DFT results

Q: What does r2SCAN give for Au6 Hf1 In1 [C2/m]?
A: The width of the photon-energy range with hyperbolic dispersion is 0.00 eV and the average interband ε₂ between 800 and 2500 nm is 47.

Task: estimate the r2SCAN result for Ca1 In2 Pd5 [I4/mmm].
Answer: width of the photon-energy range with hyperbolic dispersion 0.00 eV and average interband ε₂ between 800 and 2500 nm 30

Q: What does r2SCAN+rVV10 give for moncheite (PtTe₂)?
A: The width of the photon-energy range with hyperbolic dispersion is 0.00 eV and the average interband ε₂ between 800 and 2500 nm is 37.